Calculated properties

According to r2SCAN, Ti3V2Si3 in P63/mcm has a density of 4.79 g/cm³, a signed distance to the hull of all other phases (positive above) of -33 meV per atom and a Fermi-level density of states of 0.44 per eV per atom.

According to r2SCAN+U, Ru₂VO₅ in P2₁/c, No. 14 has a density of 6.76 g/cm³, a signed distance to the hull of all other phases (positive above) of 54 meV per atom and a Fermi-level density of states of 0.23 per eV per atom.

At the r2SCAN level, spinel magnesium gallium oxide in Fd3̄m, No. 227 shows a density of 5.195 g/cm³, an average nearest-neighbor distance of 1.977 angstrom, an a-axis lattice constant of 8.351 angstrom and an average bond length from Ga to its 6 closest atoms of 2.000 angstrom. Measurements on it find a density of 5.298 g/cm³ (spinel, X-ray density) and a = 8.286 Å (spinel, single crystal).

At the r2SCAN level, ZnCd₂ in Fm3̄m, No. 225 shows a density of 7.484 g/cm³, an average nearest-neighbor distance of 2.755 angstrom, an a-axis lattice constant of 6.362 angstrom and an average Cd-site bond length (4 nearest neighbors) of 2.755 angstrom.